| formula | space group | functional | result |
|---|---|---|---|
| InSn$_3$Se$_6$ | P2$_1$/m | r²SCAN+rVV10 | distance between the nearest tin and selenium atoms 2.53 Å; distance between the nearest indium and selenium atoms 2.83 Å |
| Zr$_5$FeSb$_2$ | I4/mcm | DFT (r2SCAN) | first-neighbor distance r(Fe–Fe) 2.76 Å; first-neighbor distance r(Zr–Zr) 2.76 Å; distance between the nearest zirconium and iron atoms 2.81 Å; distance between the nearest zirconium and antimony atoms 2.91 Å |
| Zr$_3$Zn$_3$C | Fd$\bar{3}$m | DFT (r2SCAN) | distance between the nearest zirconium and carbon atoms 2.30 Å; first-neighbor distance r(Zn–Zn) 2.61 Å |
| C4H9NO | P21/c | r²SCAN+rVV10 | distance between the nearest hydrogen and nitrogen atoms 1.02 Å; distance between the nearest carbon and hydrogen atoms 1.09 Å; distance between the nearest carbon and oxygen atoms 1.25 Å |